Computed values

compound  space group  theory  result
Cr2SnO5  #14  r²SCAN+U+rVV10  conventional cell volume (64 atoms) 670.7 Å³
RbBrCl2  #166  r2SCAN meta-GGA  volume of the conventional unit cell (hexagonal axes, Z = 3) 368.5 Å³
Pt  Im-3m  GFN1-xTB (tight binding)  volume of the conventional unit cell (2 atoms) 34.34 Å³
ScNi2Sb  Fm-3m  r2SCAN meta-GGA  cell volume 238.7 Å³; number of formula units Z 4; volume per atom 14.92 Å³
BaZnW2Te6  P-1  r2SCAN meta-GGA  unit cell volume (Z = 8) 2549 Å³; volume per atom 31.86 Å³
Li6NpO6  #166  r2SCAN meta-GGA  volume of the unit cell (hexagonal axes) 440.3 Å³; number of atoms in the cell 39
FePtNi  #156  DFT (PBEsol)  volume of the conventional unit cell 37.69 Å³; number of formula units Z 1
WOCl4  I4  DFT-LDA  unit-cell volume 254.0 Å³; number of atoms in the cell 12
Hf3ZrCAs3  Amm2  DFT (PBE)  volume of the unit cell (16 atoms) 292.1 Å³
TiV2C2  #166  PET-MAD-S 1.6 (machine-learned potential)  volume of the unit cell (hexagonal axes, Z = 3) 158.1 Å³
(C2H6SBr)2(TeBr6)  #14  r²SCAN+D4  cell volume (54 atoms) 1038 Å³; volume per atom 19.23 Å³
BeCdHgTe3  #8  HSE06 hybrid DFT  unit-cell volume (Z = 2) 364.7 Å³; volume per atom 30.39 Å³
CsRb2InBr3Cl  #6  SCAN+rVV10  conventional cell volume (Z = 1) 316.5 Å³
C6F4I2  #14  PET-MAD-S 1.6+D3(BJ) (machine-learned potential)  conventional cell volume (Z = 2) 426.2 Å³
wurtzite gallium(III) antimonide  #186  PBEsol+D3(BJ)  unit cell volume (Z = 2) 110.4 Å³
Y2NbC2  #164  vdW-DF3-opt2  volume of the conventional unit cell 84.00 Å³; number of atoms in the cell 5
NbMoSe4  #51  r²SCAN+D3(BJ)  cell volume 254.7 Å³; number of atoms in the cell 12
Rb3Sr2SbO6  #12  r2SCAN meta-GGA  unit cell volume 424.1 Å³; number of formula units Z 2
AlNbCN  #123  PET-OMat-S (machine-learned potential)  cell volume V 41.68 Å³; number of formula units Z 1
SrPbCu16Be7Si7Te32  P-42m  HSEsol  volume of the unit cell 1636 Å³; number of formula units Z 1; volume per atom 25.57 Å³
Sr19V12O49  #143  r2SCAN meta-GGA  unit cell volume 1313 Å³; number of formula units Z 1
Pd4GaSi  #62  r2SCAN meta-GGA  cell volume V (Z = 4) 349.7 Å³; volume per atom 14.57 Å³
Ge2CdS2Te  #164  MACE-MPA-0 (machine-learned potential)  unit-cell volume (6 atoms) 136.8 Å³; volume per atom 22.80 Å³
příbramite (copper antimony diselenide)  #62  r²SCAN+rVV10  cell volume V 374.1 Å³; number of atoms in the cell 16
BaCa4Te3Se2  #8  r²SCAN+D4  volume of the unit cell 633.1 Å³; number of formula units Z 2; volume per atom 31.65 Å³
Nb3Rh  Pm-3n  r2SCAN meta-GGA  unit cell volume (Z = 2) 136.5 Å³
WSiC2  #160  DFT (PBEsol)  conventional cell volume (hexagonal axes, 12 atoms) 138.4 Å³
Ba2LaNbO6  #87  DFT (PBEsol)  conventional cell volume 316.0 Å³; number of atoms in the cell 20
zinc-blende lead monotelluride  #216  SevenNet-l3i5 (machine-learned potential)  unit-cell volume 389.9 Å³; number of atoms in the cell 8
AuNb8Se20  C2/m  r²SCAN+rVV10  unit cell volume (Z = 2) 1318 Å³
CaIn2PbI6  R3  DFT-LDA  unit cell volume (hexagonal axes, Z = 3) 1223 Å³
pyrochlore yttrium dititanate  -  PBE0  volume of the conventional unit cell 1020 Å³; number of formula units Z 8